Compound	Symmetry	Case	Method	Remark	Result	lab value
thallium yttrium copper selenide Tl2YCuSe3	#194	-	r2SCAN+rVV10	-	density 7.21 g/cm3; energy above the convex hull of competing phases 10 meV/atom; cohesive energy 4.08 eV per atom	-
stibioclaudetite (SbAsO3)	-	-	r2SCAN+rVV10	-	density 5.12 g/cm3; energy above the convex hull of competing phases -15 meV/atom; cohesive energy 4.27 eV per atom	-
Y2MoSiO8	#82	-	r²SCAN	elastically unstable	density 5.12 g/cm3	-
Sc7HfV7O28(CO4)	Fmm2	-	r²SCAN	-	density 4.16 g/cm3; energy above the convex hull of competing phases 27 meV/atom; cohesive energy 6.50 eV per atom	-
calcium zirconium selenide CaZr4Se8	#166	-	r²SCAN	-	density 4.99 g/cm3; energy above the convex hull of competing phases -2 meV/atom; cohesive energy 5.17 eV per atom; D(EF) 0.36 per eV per atom	-
amorphous B18Fe70P7Ta5 alloy	-	-	r²SCAN	a learned potential made the glass	density 7.951 g/cm3; average number of nearest neighbors per atom 12.075; mean bond length ⟨d⟩ 2.499 Å; ΔE_form -0.059 eV per atom	-
Li2CN2	#139	-	r²SCAN	-	density 1.54 g/cm3; energy above the convex hull of competing phases -366 meV/atom; cohesive energy 4.83 eV per atom	density 1.51 g/cm³ (tetragonal)
scandium gallium oxide ScGa3O6	#206	-	r²SCAN	-	density 5.57 g/cm3; energy above the convex hull of competing phases 81 meV/atom; cohesive energy 5.41 eV per atom	-
ZnBe2Si3N6	#8	-	r²SCAN	-	density 3.86 g/cm3; cohesive energy 5.52 eV per atom	-
amorphous Co85Hf15	-	-	r²SCAN	a learned potential made the glass	density 10.347 g/cm3; ΔE_form -0.030 eV per atom	-
zirconium arsenide Zr3As4	#129	non-spin-polarized	r2SCAN+rVV10	-	density 6.73 g/cm3; cohesive energy 5.45 eV per atom; D(EF) 0.322 per eV per atom	-
Rb8As2Se	#71	-	r2SCAN+rVV10	-	density 3.60 g/cm3	-